Crystal; Space group; Functional; Absorption of a small sphere in water (400 to 700 nm) [μm²/μm³]; Absorption of a small sphere in water (700 to 1350 nm) [μm²/μm³]
YPt3Ga2; P6/mmm; r2SCAN; 22; 5.0
YCuZn; P-62m; r2SCAN; 21; 6.5
Nb3Be2; P4/mbm; r2SCAN; 14; 5.0
Au3Zn2In2; C2/m; r2SCAN; 14; 2.5